Crystal	Symmetry	Method	Result
ordered Si0.5Ge0.5	P-6m2	GFN1-xTB (tight binding)	volume of the conventional unit cell (8 atoms) 185.4 Å³
Pb2TiSiO6	P4/mmm	PBEsol+U	volume of the conventional unit cell 112.0 Å³; number of atoms in the cell 10
UPtAsH	P3m1	r2SCAN	volume of the conventional unit cell 64.76 Å³; number of formula units Z 1
NiAl2O4	Cm	r2SCAN+U	volume of the conventional unit cell (Z = 16) 1047 Å³; volume per atom 9.350 Å³
BiGaTe2	R-3m	r2SCAN+rVV10	volume of the conventional unit cell (hexagonal axes) 363.4 Å³; number of atoms in the cell 12
Sr4Au2N	I4/mmm	PBEsol	volume of the conventional unit cell 399.6 Å³; number of formula units Z 2
HfIr6Ga5	Immm	r2SCAN	volume of the conventional unit cell (24 atoms) 346.8 Å³
LaYLuScO6	R3	PW91	volume of the conventional unit cell (hexagonal axes, 30 atoms) 482.8 Å³; volume per atom 16.09 Å³
Cr3NiPt12	P4/mmm	r2SCAN	volume of the conventional unit cell 235.5 Å³; number of formula units Z 1
Zn2SSe	P3m1	PET-MAD-S 1.6 (machine-learned potential)	volume of the conventional unit cell 84.73 Å³; number of formula units Z 1
MoZr2TiN4	Cmmm	HISS	volume of the conventional unit cell 171.6 Å³; number of formula units Z 2; volume per atom 10.72 Å³
CsRbNbCl4Br2	I-4m2	SevenNet-l3i5 (machine-learned potential)	volume of the conventional unit cell 612.5 Å³; number of formula units Z 2
Hf2TaPtS8	P3m1	optB88-vdW	volume of the conventional unit cell 251.9 Å³; number of atoms in the cell 12
MnGeF6	R-3	r2SCAN+U	volume of the conventional unit cell (hexagonal axes) 305.5 Å³; number of atoms in the cell 24
Al4N3As	Amm2	PBE	volume of the conventional unit cell (16 atoms) 213.6 Å³; volume per atom 13.35 Å³
SrPbTi2O6	Pmm2	MACE-MPA-0 (machine-learned potential)	volume of the conventional unit cell 128.6 Å³; number of formula units Z 1